Simulation summary

NiMn12Cl20F6 (P-3)
functional: r²SCAN+U
unit cell volume: 853.3 Å³
number of atoms in the cell: 39

blue gold (In2Au)
functional: PET-MAD-S 1.6 (machine-learned potential)
unit cell volume: 284.1 Å³
number of atoms in the cell: 12
volume per atom: 23.68 Å³

TaGa2SbO8 (Cmmm, No. 65)
functional: r²SCAN
unit cell volume (Z = 2): 259.7 Å³
volume per atom: 10.82 Å³

Sn6Si3Ge (Cm, No. 8)
functional: r²SCAN
unit cell volume: 573.7 Å³
number of formula units Z: 2

PuMg2RbCl8 (P-1, No. 2)
functional: r²SCAN+rVV10
unit cell volume: 337.9 Å³
number of atoms in the cell: 12

Ti2Pt3 (C2/m)
functional: MACE-MPA-0 (machine-learned potential)
unit cell volume (Z = 2): 156.3 Å³
volume per atom: 15.63 Å³

Sc2S (P4/nmm, No. 129)
functional: GGA-PBEsol
unit cell volume (Z = 2): 120.0 Å³

Al6PtLa2Si4 (R-3m, No. 166)
functional: r²SCAN
unit cell volume (hexagonal axes, 39 atoms): 808.9 Å³